{"formula": "MgZnO2", "sg": "R-3m", "xc": "PBE", "cell volume (hexagonal axes) [Å³]": 118.7, "number of formula units Z": 3, "volume per atom [Å³]": 9.893}
{"formula": "I5Na2Rb3", "sg": "Immm", "xc": "LDA", "cell volume (20 atoms) [Å³]": 728.2}
{"formula": "AlB3P4", "sg": "P-43m", "xc": "GFN1-xTB (tight binding)", "cell volume (8 atoms) [Å³]": 114.7}
{"formula": "Cu4RbS3", "sg": "P4/mmm", "xc": "r2SCAN", "cell volume [Å³]": 143.7, "number of atoms in the cell": 8}
{"formula": "CuInNi2", "sg": "P4/mmm", "xc": "PBEsol", "cell volume (Z = 1) [Å³]": 51.11}
{"formula": "CuMg3O4", "sg": "I41/acd", "xc": "r2SCAN+U+rVV10", "cell volume [Å³]": 594.6, "number of atoms in the cell": 64}
{"formula": "SrO2", "sg": "I4/mmm", "xc": "r2SCAN+rVV10", "cell volume (6 atoms) [Å³]": 82.26}
{"formula": "CdInSn2", "sg": "Fm-3m", "xc": "PBE", "cell volume (16 atoms) [Å³]": 429.9, "volume per atom [Å³]": 26.87}
{"formula": "Bi2HfO6Pb", "sg": "Pmm2", "xc": "r2SCAN", "cell volume (10 atoms) [Å³]": 173.2}
{"formula": "Al2CNSc6", "sg": "Fm-3m", "xc": "MS1", "cell volume [Å³]": 719.2, "number of formula units Z": 4}
{"formula": "strontium nitrate (Sr(NO3)2)", "sg": "Pa-3", "xc": "r2SCAN+D4", "cell volume (Z = 4) [Å³]": 462.2}
{"formula": "BiSbBr6", "sg": "C2", "xc": "PET-MAD-S 1.6+D3(BJ) (machine-learned potential)", "cell volume (Z = 2) [Å³]": 547.8, "volume per atom [Å³]": 34.24}
{"formula": "Al2In6O", "sg": "Fm-3m", "xc": "TM", "cell volume (Z = 4) [Å³]": 778.7, "volume per atom [Å³]": 21.63}
{"formula": "Cu3H2Mo2O10", "sg": "P-1", "xc": "r2SCAN+U", "cell volume [Å³]": 207.9, "number of formula units Z": 1, "volume per atom [Å³]": 12.23}
{"formula": "calcium fluoride (CaF2)", "sg": "Fm-3m", "xc": "HSE06", "cell volume (12 atoms) [Å³]": 163.4}
{"formula": "NbSiTi", "sg": "Ima2", "xc": "r2SCAN", "cell volume (Z = 4) [Å³]": 189.7}
{"formula": "PdY", "sg": "Pnma", "xc": "PBEsol", "remark": "doubtful", "cell volume [Å³]": 172.2, "number of atoms in the cell": 8}
{"formula": "TaNb2", "sg": "Cmcm", "xc": "PBEsol", "cell volume [Å³]": 210.8, "number of atoms in the cell": 12, "volume per atom [Å³]": 17.57}
{"formula": "Au2SSnTe2", "sg": "P3m1", "xc": "optB88-vdW", "cell volume [Å³]": 147.0, "number of formula units Z": 1}
{"formula": "Ca3P4Ru4Sr", "sg": "I4mm", "xc": "PBEsol", "cell volume [Å³]": 500.4, "number of formula units Z": 2}
{"formula": "Hf2ZrTcO", "sg": "P4/mmm", "xc": "PBEsol", "cell volume [Å³]": 79.15, "number of formula units Z": 1}
{"formula": "GeTiY", "sg": "P4/nmm", "xc": "PBEsol", "cell volume [Å³]": 122.1, "number of atoms in the cell": 6, "volume per atom [Å³]": 20.34}
{"formula": "In2S2Se", "sg": "Cc", "xc": "r2SCAN+rVV10", "cell volume [Å³]": 539.2, "number of atoms in the cell": 20}
{"formula": "GaLi2Mn2Te5", "sg": "P21", "xc": "r2SCAN", "cell volume (20 atoms) [Å³]": 612.4}
{"formula": "Nb2S3", "sg": "P21/m", "xc": "HSE06", "cell volume (Z = 2) [Å³]": 178.0}
{"formula": "K2Au4AsPSe8", "sg": "P222", "xc": "SevenNet-l3i5 (machine-learned potential)", "remark": "doubtful: it relaxed to a cell whose proportions differ from the given one's by over 8%", "cell volume (Z = 1) [Å³]": 484.2}
{"formula": "Ac2ZnIn", "sg": "Fm-3m", "xc": "r2SCAN", "cell volume [Å³]": 523.0, "number of formula units Z": 4}
{"formula": "C10H10N5O6V", "sg": "P-1", "xc": "r2SCAN+rVV10", "cell volume [Å³]": 656.0, "number of atoms in the cell": 64, "volume per atom [Å³]": 10.25}
{"formula": "NbBeGe", "sg": "P63/mmc", "xc": "r2SCAN", "cell volume (Z = 2) [Å³]": 81.78}
{"formula": "reidite (ZrSiO4)", "sg": "I41/a", "xc": "PBEsol", "cell volume [Å³]": 235.0, "number of formula units Z": 4, "volume per atom [Å³]": 9.791}
{"formula": "Te4Tl4Zr", "sg": "R-3", "xc": "r2SCAN+rVV10", "cell volume (hexagonal axes, 81 atoms) [Å³]": 2701, "volume per atom [Å³]": 33.35}
{"formula": "Ba2Cu4Te4O11Cl4", "sg": "P-1", "xc": "r2SCAN", "cell volume (Z = 2) [Å³]": 888.5}